First-principles data

crystal & symmetry & method & remark & result \\
\hline
BaSrCuO3 & Pmmn & DFT-r2SCAN & doubtful & total magnetic moment 0.25 μB per formula unit \\
yttrium mercury telluride Y2HgTe & Cmcm, no. 63 & DFT-r2SCAN & - & M_tot per f.u. 0.00 μ_B \\
B6O (boron suboxide) & Cmcm, no. 63 & DFT-r2SCAN & - & magnetic moment 0.00 μB/formula unit \\
MnCo2Ge & Fm-3m & DFT-PBE & - & magnetic moment 5.00 μB/formula unit \\
manganese rhodium palladium antimonide MnRhPdSb & F-43m, no. 216 & DFT-r2SCAN & - & total spin moment per formula unit 4.4 μB \\
lanthanum aluminum rhodium oxide La2AlRhO6 & P2_1/m, no. 11 & DFT-r2SCAN & - & total spin moment 0.00 μB/formula unit \\
uranium arsenide U3As4 & I-43d, no. 220 & MS0 & - & total spin moment per formula unit 5.99 μB \\
intermetallic HfZrCu & C2/m, no. 12 & DFT-r2SCAN & - & total magnetic moment 0.00 μB per formula unit \\
K4Fe4P5O20 & Cc, no. 9 & r²SCAN+U & - & magnetic moment per formula unit 0.00 μB \\
lanthanum nickel boride La2Ni5B2 & R-3m, no. 166 & DFT-PBE & - & net magnetic moment 0.00 μB per formula unit \\
silver iron tin selenide Ag2FeSnSe4 & Pmn2_1, no. 31 & DFT-PBEsol & not the ground state & net moment per formula unit 3.92 μB \\
yttrium vanadium manganese carbide Y2VMnC3 & C2/m, no. 12 & DFT-r2SCAN & - & total spin moment per formula unit 0.00 μB \\
NiPd5 & Cmmm & DFT-r2SCAN & - & net moment per formula unit 2.76 μB \\
cobalt nitride Co5N8 & F-43m, no. 216 & DFT-r2SCAN & another spin order may be lower & total spin moment 2.24 μB/formula unit \\
TaMoC & P31m & DFT-r2SCAN & - & net magnetic moment 0.00 μB per formula unit \\
Y2Pt2Bi & P4/mbm & DFT-PBE & - & net moment per formula unit 0.00 μB \\